First-principles data

Q: What does PBEsol+DMFT give for BaRh2In [P63/mmc]?
A: The electronic heat capacity coefficient γ is 8.336 mJ/(mol K²).

Q: What does PBEsol+DMFT give for ZrIrFe [Imma]?
A: The electronic heat capacity coefficient γ is 39.36 mJ/(mol K²).

Q: What does PBEsol+DMFT give for the (110) WCo2Al surface [P4/mmm] (thickness t = 3.8 Å)?
A: The electronic heat capacity coefficient γ is 9.752 mJ/(mol K²).

Task: estimate the PBEsol+DMFT result for Nb4AlN3 [P63/mmc].
Answer: electronic heat capacity coefficient γ 7.576 mJ/(mol K²)

Task: estimate the PBEsol+DMFT result for iron monoboride (FeB) [Cmcm] (under +6.75% shear between [100] and [001]).
Answer: electronic heat capacity coefficient γ 26.86 mJ/(mol K²)
When unstrained FeB (Pnma) is measured, the Sommerfeld coefficient is 10.33 mJ/(mol K²).

Task: estimate the PBEsol+DMFT result for La2InNiB2N2 [P-4m2].
Answer: electronic heat capacity coefficient γ 6.656 mJ/(mol K²)

Task: estimate the PBEsol+DMFT result for cubic perovskite BaNbO3 [Pm-3m] (+1% biaxial strain in the (110) plane).
Answer: electronic heat capacity coefficient γ 4.665 mJ/(mol K²)

Task: estimate the PBEsol+DMFT result for RuCo4Al5 [P4/mmm].
Answer: electronic heat capacity coefficient γ 9.73 mJ/(mol K²)